Compound  Symmetry  Method  ΔH_f [eV/atom]
Ti2Cu2Co2ZnAl  P-4m2  DFT-r2SCAN  -0.27
Rb2Li2PbO4  C2/m  DFT-PBEsol  -1.47